Calculated properties

- Ba3P2 (P-3m1): LDA conventional cell volume (5 atoms) 167.0 Å³
- F<sub>2</sub>KTl (P2<sub>1</sub>/c, no. 14): r²SCAN+rVV10 conventional cell volume 314.1 Å³, number of formula units Z 4, volume per atom 19.63 Å³
- ordered PbSnSeS<sub>0.5</sub>Te<sub>0.5</sub> (Cm, no. 8): PET-OMat-S (machine-learned potential) conventional cell volume 473.2 Å³, number of atoms in the cell 16
- CFe<sub>2</sub>SiY (Cmcm, no. 63): PBEsol conventional cell volume (20 atoms) 254.4 Å³, volume per atom 12.72 Å³
- Mo6PtGa (Pm-3): HISS+SOC conventional cell volume 119.5 Å³, number of formula units Z 1
- CNNbW (Pmm2, no. 25): PBEsol conventional cell volume 84.11 Å³, number of formula units Z 2, volume per atom 10.51 Å³
- CuCdAsSe4 (I-4): r²SCAN+rVV10 conventional cell volume (Z = 2) 339.8 Å³
- Ti4Al2CN (P-3m1): r2SCAN conventional cell volume (Z = 1) 107.7 Å³
- ZnRh2In (Fm-3m): r2SCAN conventional cell volume (16 atoms) 238.4 Å³
- As (Cmce): LDA (remark: doubtful: it relaxed to a cell whose proportions differ from the given one's by over 8%) conventional cell volume (8 atoms) 168.3 Å³, volume per atom 21.03 Å³
- rock-salt AlP: PET-OMAD-S (machine-learned potential) conventional cell volume (8 atoms) 127.0 Å³, volume per atom 15.88 Å³
- CMo (P6<sub>3</sub>/mmc, no. 194): PBE conventional cell volume 42.02 Å³, number of formula units Z 2
- Pt<sub>2</sub>Pu<sub>2</sub>Sn (P4/mbm, no. 127): PET-OMat-S (machine-learned potential) conventional cell volume 226.1 Å³, number of formula units Z 2
- AsI<sub>5</sub>Sn<sub>4</sub> (C2/m, no. 12): HSE06 conventional cell volume (20 atoms) 768.5 Å³, volume per atom 38.42 Å³
- I<sub>4</sub>MgPb (P-3m1, no. 164): r²SCAN+rVV10 conventional cell volume 456.1 Å³, number of formula units Z 2
- NbMnP (Pnma): MACE-MPA-0 (machine-learned potential) conventional cell volume (Z = 4) 158.3 Å³, volume per atom 13.19 Å³